At the r2SCAN level, LaOTeS2 (space group P4/nmm) shows a 5s orbital population per Te atom (occupied states) of 1.9, an occupied Te 5s band center relative to the Fermi level of -11.83 eV, a 5p orbital population per Te atom (occupied states) of 3.1, an occupied Te 5p band center relative to the Fermi level of -3.98 eV, a 3p orbital population per S atom (occupied states) of 4.5 and an occupied S 3p band center relative to the Fermi level of -3.09 eV.

According to HSEsol, the (001) face of Ni2SeTe2 (space group P-1) (19.9 Å film) has a computed Eg of 0.00 eV.

At the r2SCAN level, AlIrO4 (space group I41md) shows a shear modulus of 129 GPa, a modulus of elasticity in tension of 330 GPa, a Poisson's ratio (μ) of 0.28, a volumetric mass density of 8.05 g/cm^3, a modulus of hydrostatic compression of 250 GPa and a Ranganathan–Ostoja-Starzewski anisotropy index of 1.3.

According to PBEsol, Cu2HPSe4 (space group P1) (on the lattice of Cu2HPS4) has an average nearest-neighbor distance of 2.026 Å and a mean first-shell distance at the Se site of 2.163 Å.